Task: estimate the r²SCAN result for the (0001) face of europium copper zinc phosphide (Eu₃Cu₂Zn₂P₄) in P-3m1, #164 (outermost layer Zn, subsurface P).
Answer: local moment on the europium atoms nearest the surface 6.79 μ_B

Q: What does r²SCAN give for a (001)-oriented orthorhombic Ti₃Sn surface (outermost layer Ti₃Sn, subsurface Ti₃Sn)?
A: The local moment on the titanium atoms nearest the surface is 1.04 μ_B.

Q: What does r²SCAN+rVV10 give for a (110)-oriented CuSe₂O₅ surface in C2/c, #15 (outermost layer O, subsurface Se and 2 O)?
A: The local moment on the copper atoms nearest the surface is 0.64 μ_B.

Q: What does r²SCAN give for the (001) face of titanium iron silicide (Ti₂FeSi₂) in C2/m, #12 (outermost layer Ti, subsurface Si)?
A: The local moment on the iron atoms nearest the surface is 1.25 μ_B.

Task: estimate the r²SCAN+U result for the (100) surface of Ga2AlVO6 in C2/c (ending in Ga over O).
Answer: local moment on the vanadium atoms nearest the surface 1.45 μ_B

Task: estimate the r²SCAN result for the (100) face of niobium chromium silicide (Nb₄CrSi₃) in I4/mcm, #140 (outermost layer Nb, subsurface Si).
Answer: local moment on the chromium atoms nearest the surface 2.64 μ_B

Task: estimate the r²SCAN result for a (001)-oriented intermetallic MnCo₃Ga₂ surface in Cmmm, #65 (outermost layer a half layer of MnGa₂, subsurface 3 Co).
Answer: local moment on the manganese atoms nearest the surface 3.76 μ_B

Task: estimate the r²SCAN result for the (001) face of potassium copper fluoride (K₂CuF₄) in Cmce, #64 (outermost layer F, subsurface K₂CuF₂).
Answer: local moment on the copper atoms nearest the surface 0.75 μ_B

Q: What does r²SCAN give for a (31-1)-oriented intermetallic Fe₃Pd₄ surface in C2/m, #12 (outermost layer Fe₃Pd₄, subsurface Fe₃Pd₄)?
A: The local moment on the palladium atoms nearest the surface is 0.28 μ_B and the local moment on the iron atoms nearest the surface is 3.38 μ_B.

Task: estimate the r²SCAN result for the (20-1) surface of Ba2Ag(PO4)2 in C2/m (ending in Ba over O).
Answer: local moment on the silver atoms nearest the surface 0.46 μ_B

Q: What does r²SCAN give for a (011)-oriented monoclinic CuNb₂O₆ surface (outermost layer O, subsurface O and O)?
A: The local moment on the copper atoms nearest the surface is 0.65 μ_B.

Task: estimate the r²SCAN result for a (001)-oriented SrCu₂(SeO₃)₂Cl₂ surface in P2₁, #4 (outermost layer Cu, subsurface SeO₂Cl).
Answer: local moment on the copper atoms nearest the surface 0.60 μ_B

Task: estimate the r²SCAN result for the (0001) face of gadolinium rhodium boride (GdRh₃B₂) in P6/mmm, #191 (outermost layer a half layer of Rh, subsurface GdB₂).
Answer: local moment on the gadolinium atoms nearest the surface 7.01 μ_B

Q: What does r²SCAN give for the (100) face of iron silicide (Fe₅Si₃) in Im-3m, #229 (outermost layer a half layer of Fe, subsurface FeSi₃)?
A: The local moment on the iron atoms nearest the surface is 2.74 μ_B.

Task: estimate the r²SCAN result for the (10-1) surface of high-temperature V3O5 in C2/c (ending in half a plane of O over O and V).
Answer: local moment on the vanadium atoms nearest the surface 1.42 μ_B

Task: estimate the r²SCAN+U result for the (010) surface of Mg3Fe4V6O24 in P-1 (ending in O (out of FeO3) over FeO2 (out of FeO3) and V).
Answer: local moment on the iron atoms nearest the surface 3.78 μ_B